First-principles data

crystal & space group & case & functional & energy given off on taking up H2O [eV per molecule] & mass that the first step takes up as H2O [%] \\
\hline
Be(N3)Cl & P2/c & species: H2O & r2SCAN+rVV10 & 3.05 & 10.4 \\